Computed values

crystal  symmetry  system  method  relative DMFT spectral weight of the magnetic ions at the poorer gap edge (taken as 0 for no gap or a gap set by a wide band) [%]
ScHfMn3Co  Cm  double counting: fixed, bands: pbesol, kelvin: 600  PBEsol+DMFT at 600 K with a fixed double counting  0.00